When intermetallic Nb3Ni [Pm-3n] is calculated with r²SCAN+rVV10, the conventional cell volume (8 atoms) is 129.2 Å³.
We ran DFT-PBEsol on L12 Ni3Ge and found that its conventional cell volume (4 atoms) is 43.80 Å³ and its volume per atom is 10.95 Å³.